Calculated properties

Li2MnF5 (space group C2/c)
functional: r2SCAN+U
phonon entropy at 50 K: 9.6 J/(mol K)
phonon entropy at 100 K: 40.0 J/(mol K)
phonon entropy at 200 K: 111.2 J/(mol K)
phonon entropy at 298 K: 171.2 J/(mol K)
phonon entropy at 600 K: 296.0 J/(mol K)
phonon entropy at 1000 K: 394.4 J/(mol K)

In2Ga3As3S3 (space group Pmm2)
functional: r2SCAN+rVV10
phonon entropy at 50 K: 52 J/(mol K)
phonon entropy at 100 K: 133 J/(mol K)
phonon entropy at 200 K: 270 J/(mol K)
phonon entropy at 298 K: 366 J/(mol K)
phonon entropy at 600 K: 550 J/(mol K)
phonon entropy at 1000 K: 689 J/(mol K)

Sc4SeS2 (space group R-3m)
functional: DFT (r2SCAN)
phonon entropy at 50 K: 11.9 J/(mol K)
phonon entropy at 100 K: 52.5 J/(mol K)
phonon entropy at 200 K: 134.4 J/(mol K)
phonon entropy at 298 K: 194.6 J/(mol K)
phonon entropy at 600 K: 310.8 J/(mol K)
phonon entropy at 1000 K: 398.3 J/(mol K)

CuInTe2 (space group I-42d)
functional: r2SCAN+rVV10
phonon entropy at 50 K: 31.2 J/(mol K)
phonon entropy at 100 K: 74.0 J/(mol K)
phonon entropy at 200 K: 134.0 J/(mol K)
phonon entropy at 298 K: 172.0 J/(mol K)
phonon entropy at 600 K: 240.4 J/(mol K)
phonon entropy at 1000 K: 291.2 J/(mol K)
experimental value: standard entropy = 180.8 J/(mol K) (298 K, integrated from measured Cp, low-temperature calorimetry)